Calculated properties

| Formula | Space group | Method | Total spin mag. moment incl. SO coupling [μB per formula unit] |
|---|---|---|---|
| Al₃Ti₄W | P4/mmm | DFT (r2SCAN) | 0.43 |
| AuGeLa₄ | Pnma | DFT (r2SCAN) | 1.15 |
| Al₂Ir₃La₅ | I2₁3 | DFT (r2SCAN) | 0.76 |
| NiO₃Tl | P2₁/c | r2SCAN+U | 1.00 |
| ZrTi4Te8 | R-3m | r2SCAN+rVV10 | 2.66 |
| La₁₂Sn₃Zn | P4/mmm | DFT (r2SCAN) | 0.23 |
| MnAuAl | P4/mmm | DFT (r2SCAN) | 3.63 |
| La₆RhTe₂ | P6̄2m | r2SCAN+rVV10 | 1.11 |